Computed values

According to r²SCAN+rVV10, amorphous Ta0.72Ba0.28O2.08 (remark: a learned potential made the glass) has a phonon entropy Sph (T = 300 K) of 2.75 k_B per atom and a zero-point vibrational energy (ZPVE) of 66.4 meV/atom. At the DFT (r2SCAN) level, Zn2Sc2O5 [R3m] shows a constant-volume heat capacity at 50 K of 25.2 J/(mol K), a constant-volume heat capacity at 100 K of 72.0 J/(mol K), a constant-volume heat capacity at 200 K of 141.3 J/(mol K), a constant-volume heat capacity at 298 K of 176.4 J/(mol K), a constant-volume heat capacity at 600 K of 209.7 J/(mol K) and a constant-volume heat capacity at 1000 K of 218.7 J/(mol K).